First-principles data

compound & symmetry & functional & result \\
\hline
hexagonal Ca$_{3}$Rh$_{2}$In$_{3}$ & P$\bar{6}$2m & r2SCAN & distance to the convex hull 108 meV/atom; energy of cohesion 3.54 eV atom⁻¹; density of states at the Fermi energy 0.57 per eV per atom; Sommerfeld parameter γ from the bare DOS at E$_{F}$ 10.80 mJ/(mol K²); crystal density 5.72 g/cm3 \\
rhombohedral Sc$_{4}$Co$_{2}$Ir & R$\bar{3}$m & r2SCAN & distance to the convex hull 138 meV/atom; energy of cohesion 5.08 eV atom⁻¹; density of states at the Fermi energy 0.36 per eV per atom; Sommerfeld parameter γ from the bare DOS at E$_{F}$ 5.95 mJ/(mol K²); crystal density 6.57 g/cm3; formation energy with SOC -0.405 eV atom⁻¹ \\
orthorhombic SrPdPt & Imma & r2SCAN & distance to the convex hull 0.0 meV/atom; energy of cohesion 4.67 eV atom⁻¹; density of states at the Fermi energy 0.52 per eV per atom; Sommerfeld parameter γ from the bare DOS at E$_{F}$ 3.69 mJ/(mol K²); crystal density 10.75 g/cm3; formation energy with SOC -0.791 eV atom⁻¹ \\
FeCu6Zn5 & Cmmm & r2SCAN & distance to the convex hull 57 meV/atom; energy of cohesion 2.99 eV atom⁻¹; density of states at the Fermi energy 0.32 per eV per atom; Sommerfeld parameter γ from the bare DOS at E$_{F}$ 9.1 mJ/(mol K²); crystal density 8.54 g/cm3 \\